| Crystal | Symmetry | Case | Functional | Result |
|---|---|---|---|---|
| Fe3Ni | P2/m | +1% uniaxial strain along [100] | PBEsol | density of states within about 0.2 eV of the Fermi energy 1.004 states/eV per atom; mean carrier speed at the Fermi energy 2.702 10⁵ m/s; spin polarization near EF -39.59 %; largest local spin magnetic moment μ_spin 2.473 μ_B; strain energy 0.967 meV atom⁻¹; uniaxial stress σ (positive in tension) 3.345 GPa |
| RhPd4Ni4 | - | (100)-oriented film, ~8 Å thick, indexed on the ordered crystal's axes, outermost Ni replaced by Au | BEEF-vdW | density of states within about 0.2 eV of the Fermi energy 1.162 states/eV per atom; spin polarization near EF -60.43 %; largest local spin magnetic moment μ_spin 0.973 μ_B |
| (010) Y3Sc7 surface | C2/m, no. 12 | film thickness 7.0 Å | LDA | density of states within about 0.2 eV of the Fermi energy 2.471 states/eV per atom |
| MnNbZn4 | F-43m | - | HSE06 | density of states within about 0.2 eV of the Fermi energy 0.256 states/eV per atom; spin polarization near EF 43.36 %; largest local spin magnetic moment μ_spin 3.986 μ_B |
| Ag2CuSnSe4 | I-4 | - | r2SCAN | density of states within about 0.2 eV of the Fermi energy 0.625 states/eV per atom |
| (11-20) Pt2Pd7 surface | P-31m, no. 162 | film thickness 7.1 Å | HSE06 | density of states within about 0.2 eV of the Fermi energy 1.040 states/eV per atom |
| MnPd3Au4 | Immm, no. 71 | - | LDA | density of states within about 0.2 eV of the Fermi energy 0.387 states/eV per atom; spin polarization near EF -31.72 %; largest local spin magnetic moment μ_spin 3.914 μ_B |
| Ta3Mo5 | Fmmm, no. 69 | - | BEEF-vdW | density of states within about 0.2 eV of the Fermi energy 0.534 states/eV per atom |